Computed values

Cu3TaTi2 (space group No. 65), with the lattice vectors of Ti2TaAl3
functional: r2SCAN
calculated energy band gap: 0.00 eV